DFT results

Co$_{2}$Sr$_{3}$N$_{3}$ (space group #139) by r2SCAN => unit cell volume 288.0 Å³, number of formula units Z 2
ZnMg$_{2}$As$_{2}$ (space group #156) by PBEsol => unit cell volume (Z = 1) 99.01 Å³
In4GaAs3N8 (space group P3m1) by r2SCAN => unit cell volume (16 atoms) 234.4 Å³
AgNO2 (space group Imm2) by PBE+D3(BJ) => unit cell volume (8 atoms) 112.1 Å³
Hf$_{3}$CN (space group #148) by PET-OMat-S (machine-learned potential) => volume of the unit cell (hexagonal axes) 430.7 Å³, number of atoms in the cell 30
Sc2TaCo (space group Imm2) by HSEsol => cell volume 141.1 Å³, number of formula units Z 2, volume per atom 17.64 Å³
CoSrCO$_{2}$ (space group #123) by CHGNet 0.3.0 (machine-learned potential) => cell volume V (5 atoms) 57.02 Å³, volume per atom 11.40 Å³
Ti$_{4}$CN$_{3}$ (space group #166) by SevenNet-0 (machine-learned potential) => cell volume (hexagonal axes, 24 atoms) 233.9 Å³